Simulation summary

With r2SCAN+rVV10, we obtain for Hg$_2$CdSe$_3$ (Imm2) a shear modulus of 13 GPa and a Young's modulus of 36 GPa.
Calculations on aluminium tantalate (I4$_1$/a) with r2SCAN yield a shear modulus of 84.1 GPa, a Young's modulus of 228 GPa, a Poisson's ratio of 0.35, a mass per unit volume of 7.86 g/cc, a bulk modulus of elasticity of 252 GPa and a universal elastic anisotropy (A$_U$) of 1.6. In experiments on AlTaO4 (alumotantite, Pbcn), the density is 7.47 g/cm³.
With r2SCAN, we obtain for WCrAl$_2$ (P4mm) a shear modulus of 118 GPa, a Young's modulus of 293 GPa, a Poisson's ratio of 0.24, a mass per unit volume of 8.52 g/cc, a bulk modulus of elasticity of 184 GPa and a universal elastic anisotropy (A$_U$) of 0.50.
Calculations on Zr4Co4Ge7 (I4/mmm) with r2SCAN yield a shear modulus of 99.7 GPa, a Young's modulus of 245 GPa, a Poisson's ratio of 0.23, a mass per unit volume of 8.11 g/cc and a bulk modulus of elasticity of 151 GPa.